Calculated properties

Li6CrH8 (Fm-3m) by r2SCAN -> critical tensile strain εc at peak stress 32 %, ideal tensile strength along ⟨100⟩ 5.46 GPa